First-principles data

[r2SCAN meta-GGA] kappa-Al2O3: electron effective mass = 0.40 m_e
[r2SCAN meta-GGA] PrPmO2S in P3m1: electron effective mass = 0.67 m_e
[DFT-LDA] ordered Ga0.5Al0.5N in Cm, #8, -2.4% biaxial strain in the (001) plane: electron effective mass = 0.27 m_e
[r2SCAN meta-GGA] Zn3TeO6 in P2_1/c, #14: electron effective mass = 0.26 m_e
[r2SCAN meta-GGA] Na2Tm2US6 (sodium thulium uranium sulfide) in C2/m, #12: electron effective mass = 19.00 m_e
[r2SCAN meta-GGA] Cu6La2CaBa3O13 in Cm, #8: electron effective mass = 1.20 m_e
[r²SCAN+rVV10] KMnPuS3 in Cmcm: electron effective mass = 9.50 m_e
[DFT (PBEsol)] MgCd4SeTe4 in Imm2: electron effective mass = 0.08 m_e
[r2SCAN meta-GGA] KIn3S5 (potassium indium sulfide) in C2/m, #12: electron effective mass = 0.26 m_e
[rVV10] C5H6N2O5 in P-1, +1.2% biaxial strain in the (001) plane (remark: doubtful): electron effective mass = 7.23 m_e
[r²SCAN+U] Ba3Fe2PtO9 in P63mc: electron effective mass = 2.50 m_e
[DFT (PBEsol)] LuGaAl2O6 (lutetium gallium aluminum oxide) in R3m, #160: electron effective mass = 0.36 m_e
[r²SCAN+rVV10] Ba2MgP2 (barium magnesium phosphide) in Ibam, #72: electron effective mass = 0.38 m_e
[TM] Bi2Pb2O7 in Fd-3m: electron effective mass = 1.99 m_e
[HSE06 hybrid DFT] ordered Cu2SnSTe0.5Se1.5 in P1, #1: electron effective mass = 0.09 m_e
[r²SCAN+rVV10] C2H6OSe in P-1, #2: electron effective mass = 0.91 m_e
[rev-vdW-DF2] MoW2Se4Te2 in P3m1, #156, +0.75% biaxial strain in the (0001) plane (remark: doubtful): electron effective mass = 0.47 m_e
[r2SCAN meta-GGA] Dy3Ga5O12 in Ia-3d: electron effective mass = 0.34 m_e
[DFT (PBEsol)] Be2Zn3S5 (beryllium zinc sulfide) in R3m, #160, on the lattice of Be2Zn3Se5: electron effective mass = 0.20 m_e
[HSE06 hybrid DFT] Mg2PbCl6 in P-31m, +3% biaxial strain in the (0001) plane, other dimensions held (remark: doubtful): electron effective mass = 0.88 m_e
[r2SCAN meta-GGA] Li2Mg3PaSe6 (lithium magnesium protactinium selenide) in C2/m, #12: electron effective mass = 5.60 m_e
[r2SCAN meta-GGA] TlMnRuO6 in P312: electron effective mass = 1.30 m_e
[r²SCAN+rVV10] PtC6N4H12Cl2 in P-1: electron effective mass = 6.60 m_e
[r²SCAN+rVV10] GaOBr in Pca21: electron effective mass = 0.38 m_e
[DFT (PBEsol)] Ge2HfSiO8 in Pmmm, #47, on the lattice of Ge2TiSiO8: electron effective mass = 0.50 m_e
[r2SCAN meta-GGA] Na3Y2US6 (sodium yttrium uranium sulfide) in C2/m, #12: electron effective mass = 0.55 m_e
[TASK] ordered Mg0.5Cd0.5S in Cm, #8 (remark: doubtful: the differences between the cells may be largely numerical noise or rounding): electron effective mass = 0.31 m_e
[r2SCAN meta-GGA] MgZn2BeO4 in I-42m: electron effective mass = 0.33 m_e
[r²SCAN+rVV10] C2H6N4O4PRb in Fdd2: electron effective mass = 11.00 m_e
[r²SCAN+rVV10] NaCa2YCl8 (sodium calcium yttrium chloride) in P2/m, #10: electron effective mass = 3.30 m_e
[r2SCAN meta-GGA] Ag3SbSe3 in P21/c: electron effective mass = 0.52 m_e
[r²SCAN+rVV10] Rb2NpI4Br2 in C2/m: electron effective mass = 5.20 m_e